{"compound": "15R-SiC", "space_group": "R3m", "system": "interstitial Li, in the growth that favours it most", "method": "r²SCAN with HSE06 band edges", "formation energy with Fermi level at valence band top (charge +1) [eV]": -0.14, "formation energy with Fermi level at valence band top (charge 0) [eV]": 2.67}
{"compound": "SrAl2", "space_group": "Imma", "method": "DFT-r2SCAN", "remark": "metallic, and in good metals electrons carry most of the heat", "electronic thermal conductivity by Wiedemann Franz at 300 K [W/(m K)]": 27, "bulk over shear modulus": 1.28, "longitudinal sound speed [km/s]": 5.57, "transverse sound speed [km/s]": 3.45, "mean sound speed [km/s]": 3.80, "Debye temperature [K]": 386, "minimum lattice thermal conductivity [W/(m K)]": 0.81}
{"compound": "Na3NpPu2Se6", "space_group": "C2/m", "method": "r²SCAN+rVV10", "magnetisation [T]": 0.51}
{"compound": "monoclinic TeSeO(10-1) surface", "space_group": "P2₁/m", "system": "Te termination above O, from the bulk band edges", "method": "DFT-HSE06", "surface electron affinity [eV]": 3.77}
{"compound": "orthorhombic potassium barium phosphide (KBa₂P₅)", "space_group": "Cmc2₁", "method": "r²SCAN+rVV10 shifted to the HSE06 gap", "refractive index at long wavelengths": 2.88, "electronic permittivity": 8.27, "refractive index at 589 nm": 3.18, "birefringence at long wavelengths": 0.514, "birefringence at 589 nm": 1.022, "onset of direct absorption at 1 per μm [eV]": 1.60}
{"compound": "monoclinic cesium neptunium fluoride (Cs₃NpF₆)", "space_group": "C2/m", "method": "DFT-r2SCAN", "sizes of spin moments (with spin-orbit coupling, Np) [μB]": 3.30, "net spin moment (with spin-orbit coupling) [μB per formula unit]": 3.88}
{"compound": "ZnV3O8", "space_group": "Cm", "method": "r²SCAN+U", "density [g/cm³]": 4.19}
{"compound": "monoclinic Hf(AsO₄)F", "space_group": "C2/m", "method": "DFT-r2SCAN", "nearest neighbours (As–O) [Å]": 1.65, "nearest neighbours (Hf–O) [Å]": 2.05, "nearest neighbours (Hf–F) [Å]": 2.08}
{"compound": "orthorhombic intermetallic CaAuZn₂Al", "space_group": "Imm2", "method": "DFT-r2SCAN", "shear modulus [GPa]": 22.1, "Young's modulus [GPa]": 60.1, "Poisson ratio": 0.36, "density [g/cm³]": 6.76, "hydrostatic bulk modulus [GPa]": 71.5, "universal anisotropy index": 1.3}
{"compound": "rhombohedral Hf₄AuC₂N", "space_group": "R-3m", "method": "DFT-r2SCAN", "shear modulus [GPa]": 131, "Young's modulus [GPa]": 325, "Poisson ratio": 0.24, "density [g/cm³]": 13.9, "hydrostatic bulk modulus [GPa]": 209, "universal anisotropy index": 0.16}
{"compound": "tetragonal europium iron silicide (EuFe₂Si₂)", "space_group": "I4/mmm", "method": "DFT-r2SCAN", "plasma frequency [eV]": 2.01, "rms Fermi velocity [×10⁵ m/s]": 2.05, "resistivity times mean free path [×10⁻¹⁶ Ω m²]": 26.7, "lowest plasma frequency [eV]": 1.94, "highest plasma frequency [eV]": 2.15, "resistivity times mean free path along best axis [×10⁻¹⁶ Ω m²]": 24.4}
{"compound": "titanite-type CaAlSiO₄F", "method": "r²SCANh", "calculated band gap [eV]": 7.14}